Calculated properties

1. Ba2Zr3O8 in C2/m: DFT-r2SCAN r2SCAN gap without the coupling 4.40 eV